Computed values

hexagonal SnNi3Ge2 (P6/mmm, no. 191)
functional: hybrid DFT (HSE06)
remark: without LO-TO splitting
highest zone-center phonon: 299 cm⁻¹

Sm3NiGaS7 (P63)
functional: DFT (r2SCAN)
remark: without LO-TO splitting
highest zone-center phonon: 385 cm⁻¹

L10 NiFe (P4/mmm), +0.5% biaxial strain in the (110) plane
functional: EAM (force field)
remark: without LO-TO splitting
highest zone-center phonon: 497 cm⁻¹

cubic mercury peroxide (Pa-3, no. 205), at 15 GPa
functional: DFT (r2SCAN)
remark: without LO-TO splitting
highest zone-center phonon: 880 cm⁻¹

PbPtO4 (P2/m)
functional: MACE-MPA-0 (machine-learned potential)
remark: without LO-TO splitting
highest zone-center phonon: 571 cm⁻¹

rutile zinc fluoride (P4_2/mnm, no. 136)
functional: r2SCAN0
remark: without LO-TO splitting
highest zone-center phonon: 538 cm⁻¹
experimental value: highest zone-centre phonon 522 cm⁻¹ (rutile, B2g Raman)

trigonal Ru2Al7 (P-31m, no. 162)
functional: DFT (PBEsol)
remark: without LO-TO splitting
highest zone-center phonon: 362 cm⁻¹

monoclinic SrY2RhO6 (P2_1/c, no. 14)
functional: DFT (r2SCAN)
remark: without LO-TO splitting
highest zone-center phonon: 664 cm⁻¹